TiRu2Ge [Fm-3m] by MACE-MPA-0 (machine-learned potential) => volume of the unit cell 224.1 Å³, number of formula units Z 4
InRh₂Cd [Fm-3m] by DFT (LDA) => volume of the unit cell (Z = 4) 250.9 Å³, volume per atom 15.68 Å³
Ir₈HfMg₃ [P3m1] by DFT-PBEsol => volume of the unit cell (12 atoms) 193.1 Å³
zinc-blende InP [F-43m] by SCAN => volume of the unit cell 203.3 Å³, number of formula units Z 4
Ti3Se2O4 [C2] by MACE-MPA-0 (machine-learned potential) => volume of the unit cell (18 atoms) 454.2 Å³
SrSiAs2O8 [C2/m] by DFT-r2SCAN => volume of the unit cell 300.9 Å³, number of formula units Z 2
τ-boride Co₂₁Ta₂B₆ by DFT-r2SCAN => volume of the unit cell 1141 Å³, number of formula units Z 4
AlPtMg₂ [P6₃/mmc] by DFT-HSE06 => volume of the unit cell 141.7 Å³, number of formula units Z 2
Cu₉K₂S₆ [P-31m] by DFT-r2SCAN => volume of the unit cell 418.2 Å³, number of formula units Z 1
Hg₂Cl₃I [Pmm2] by rVV10 => volume of the unit cell (6 atoms) 182.5 Å³
cesium cobalt trichloride (CsCoCl₃) [P6₃/mmc] by DFT-r2SCAN => volume of the unit cell 272.1 Å³, number of atoms in the cell 10
HfTi₂CN₂ [I4/mmm] by optB86b-vdW => volume of the unit cell (12 atoms) 126.4 Å³, volume per atom 10.53 Å³
Al₃RhS₆ [R-3] by DFT-HSE06 => volume of the unit cell (hexagonal axes, 30 atoms) 520.6 Å³
Sn₂NiPd₃Sb₆ [R-3] by DFT-r2SCAN => volume of the unit cell (hexagonal axes, Z = 3) 814.7 Å³
zirconium silicate (ZrSiO₄) [Cmmm] by WC => volume of the unit cell (12 atoms) 124.1 Å³
yttrium chloride (YCl₃) [C2/m] by PBE+D3 => volume of the unit cell (Z = 4) 483.8 Å³, volume per atom 30.24 Å³
Ca2MnI6 [R-3] by rVV10 => volume of the unit cell (hexagonal axes) 1021 Å³, number of formula units Z 3
PtVSSe₃ [Cm] by rVV10 => volume of the unit cell (Z = 4) 505.2 Å³, volume per atom 21.05 Å³
FeAsO₃ [R3m] by SevenNet-l3i5 (machine-learned potential) (remark: not the ground state) => volume of the unit cell (hexagonal axes, 15 atoms) 202.4 Å³
Ir₄NaSi₄ [P4/mmm] by DFT-r2SCAN => volume of the unit cell 132.9 Å³, number of atoms in the cell 9
CdMgRb₂F₆ [Fm-3m] by DFT-r2SCAN => volume of the unit cell 603.1 Å³, number of formula units Z 4
Na4C4PN3 [Fmm2] by PET-OMat-S (machine-learned potential) => volume of the unit cell (Z = 4) 897.0 Å³
SeF [P1] by r2SCAN+rVV10 => volume of the unit cell (8 atoms) 169.6 Å³, volume per atom 21.20 Å³
rock-salt yttrium arsenide by DFT-PBE => volume of the unit cell (8 atoms) 198.2 Å³